We ran r2SCAN+rVV10 on NpSe2I2 (C2/m) and found that its net magnetization is 0.00 μB per atom.
We ran MACE-MPA-0 (machine-learned potential) on MnCr (Pm-3m) (1 + 1 superlattice) and found that its atomic volume is 11.7 A^3/atom.